Simulation summary

With r2SCAN, we obtain for C<sub>2</sub>Mo<sub>2</sub>Ti (space group #15) an avg. Bader charge (Ti) of 1.56 e, an avg. Bader charge (Mo) of 0.89 e and an avg. Bader charge (C) of -1.67 e.
With r2SCAN, we obtain for Pt<sub>7</sub>Rh<sub>4</sub>W (space group #2) an avg. Bader charge (W) of 1.41 e, an avg. Bader charge (Rh) of 0.14 e and an avg. Bader charge (Pt) of -0.28 e.
Calculations on Mo<sub>3</sub>NbV<sub>6</sub> (space group #11) with r2SCAN yield an avg. Bader charge (Nb) of -0.14 e, an avg. Bader charge (V) of 0.42 e and an avg. Bader charge (Mo) of -0.80 e.
Calculations on FH<sub>3</sub>KO<sub>4</sub>P (space group #14) with r2SCAN yield an avg. Bader charge (K) of 0.91 e, an avg. Bader charge (H) of 0.69 e, an avg. Bader charge (P) of 3.88 e, an avg. Bader charge (O) of -1.51 e and an avg. Bader charge (F) of -0.80 e.
Calculations on Au<sub>6</sub>InSr<sub>12</sub> (space group #204) with r2SCAN yield an avg. Bader charge (Sr) of 1.16 e, an avg. Bader charge (Au) of -1.70 e and an avg. Bader charge (In) of -2.81 e.
With r2SCAN, we obtain for AlCoZr<sub>4</sub> (space group #124) an avg. Bader charge (Zr) of 0.78 e, an avg. Bader charge (Co) of -1.84 e and an avg. Bader charge (Al) of -1.26 e.
With r2SCAN+U, we obtain for Ba<sub>4</sub>Nb<sub>3</sub>O<sub>12</sub>V (space group #229) an avg. Bader charge (Ba) of 1.58 e, an avg. Bader charge (Nb) of 2.66 e, an avg. Bader charge (V) of 1.71 e and an avg. Bader charge (O) of -1.33 e.
With r2SCAN, we obtain for Al<sub>4</sub>NbV<sub>2</sub> (space group #139) an avg. Bader charge (Nb) of 0.41 e, an avg. Bader charge (V) of 0.29 e and an avg. Bader charge (Al) of -0.25 e.
Calculations on Ti2RuCu (space group P4/mmm) with r2SCAN yield an avg. Bader charge (Ti) of 1.35 e, an avg. Bader charge (Ru) of -1.71 e and an avg. Bader charge (Cu) of -1.00 e.
Calculations on AuCuGe<sub>2</sub>Sr (space group #119) with r2SCAN yield an avg. Bader charge (Sr) of 1.40 e, an avg. Bader charge (Cu) of -0.03 e, an avg. Bader charge (Au) of -0.80 e and an avg. Bader charge (Ge) of -0.29 e.
Calculations on Ca<sub>5</sub>Ga<sub>2</sub>Si (space group #140) with r2SCAN yield an avg. Bader charge (Ca) of 1.29 e, an avg. Bader charge (Ga) of -1.83 e and an avg. Bader charge (Si) of -2.77 e.
With r2SCAN, we obtain for GaNb<sub>6</sub>Sn (space group #38) an avg. Bader charge (Nb) of 0.30 e, an avg. Bader charge (Ga) of -0.83 e and an avg. Bader charge (Sn) of -0.99 e.
With r2SCAN+rVV10, we obtain for BrCaCl<sub>2</sub>Na (space group #11) an avg. Bader charge (Na) of 0.89 e, an avg. Bader charge (Ca) of 1.60 e, an avg. Bader charge (Br) of -0.81 e and an avg. Bader charge (Cl) of -0.84 e.
With r2SCAN, we obtain for Ir<sub>2</sub>Sn<sub>3</sub>Y<sub>3</sub> (space group #63) an avg. Bader charge (Y) of 1.69 e, an avg. Bader charge (Ir) of -1.86 e and an avg. Bader charge (Sn) of -0.46 e.
With r2SCAN, we obtain for Ca<sub>2</sub>In<sub>3</sub>Pd<sub>2</sub> (space group #12) an avg. Bader charge (Ca) of 1.38 e, an avg. Bader charge (Pd) of -1.16 e and an avg. Bader charge (In) of -0.15 e.
Calculations on CuLa<sub>2</sub>Zn<sub>2</sub> (space group #12) with r2SCAN yield an avg. Bader charge (La) of 1.16 e, an avg. Bader charge (Cu) of -0.75 e and an avg. Bader charge (Zn) of -0.79 e.